Simulation summary

tetragonal intermetallic Ni$_4$OsPt$_{10}$Zn (101) (P4/mmm, no. 123) was studied in r²SCAN, where its adsorption energy of whole H2O in r2SCAN equals -0.67 eV.

Within r2SCAN-L, rhombohedral indium gallium aluminum phosphide InGa$_3$Al$_3$P$_7$ (R3m, no. 160) (remark: doubtful: it includes the strain energy of another functional's geometry) is found to have a formation energy of -0.6 eV/atom.